Simulation summary

When the tin carbide SnC in P-4m2, No. 115 is calculated with SCAN+rVV10, the unit cell volume (8 atoms) is 135.8 Å³. We ran r2SCAN+rVV10 on the gallium gold antimonide GaAuSb in P4/nmm, No. 129 and found that its unit cell volume (Z = 2) is 139.4 Å³ and its volume per atom is 23.23 Å³. When K2Sb4O11 in C2/m, No. 12 is calculated with r2SCAN, the unit cell volume (68 atoms) is 1059 Å³ and the volume per atom is 15.58 Å³. We ran r2SCAN on the zirconium copper silicide ZrCu2Si2 in I4/mmm, No. 139 and found that its unit cell volume (10 atoms) is 142.5 Å³. When FeGa3 in P42/mnm is calculated with r2SCAN, the unit cell volume is 247.2 Å³, the number of atoms in the cell is 16 and the volume per atom is 15.45 Å³. We ran MACE-MPA-0 (machine-learned potential) on the tin silicide SnSi3 in P-4m2, No. 115 and found that its unit cell volume is 95.91 Å³ and its number of formula units Z is 1. When HfZrBi intermetallic in I4/mmm, No. 139 is calculated with PET-OMAD-S (machine-learned potential), the unit cell volume (Z = 4) is 274.9 Å³. We ran PBEsol on Sc2ZrPdCu2Al3 in Amm2, No. 38 and found that its unit cell volume is 299.9 Å³ and its number of atoms in the cell is 18. We ran PBEsol on NaMgBN2 in I-4m2, No. 119 and found that its unit cell volume is 147.9 Å³, its number of formula units Z is 2 and its volume per atom is 14.79 Å³. We ran HSE06 on the lead titanium tungsten oxide Pb8Ti7WO24 in Pm-3m, No. 221 and found that its unit cell volume is 487.2 Å³, its number of formula units Z is 1 and its volume per atom is 12.18 Å³. When LuNi2B2C in I4/mmm, No. 139 is calculated with r2SCAN, the unit cell volume (Z = 2) is 124.8 Å³. When the holmium scandium oxide Ho3ScO6 in R-3, No. 148 is calculated with r2SCAN, the unit cell volume (hexagonal axes, 60 atoms) is 831.6 Å³. When Ca3SnTe4 in P4/mmm is calculated with r2SCAN+rVV10, the unit cell volume is 256.3 Å³ and the number of formula units Z is 1. We ran r2SCAN on TaAu2 intermetallic in I4/mmm, No. 139 and found that its unit cell volume (Z = 6) is 316.6 Å³. We ran LDA on MgZrZn in P4/nmm and found that its unit cell volume (6 atoms) is 110.7 Å³ and its volume per atom is 18.45 Å³. When Hg2AsI2 in P-1 is calculated with rVV10, the unit cell volume is 343.0 Å³ and the number of formula units Z is 2.